## ordered Hg₀.₄Zn₀.₆Se₀.₈Te₀.₂ in No. 160
BEEF-vdW results
unit cell volume (hexagonal axes): 850.4 Å³
number of atoms in the cell: 30
volume per atom: 28.35 Å³

## silicon(IV) sulfide in No. 136
LDA results
unit cell volume (Z = 2): 100.8 Å³
volume per atom: 16.79 Å³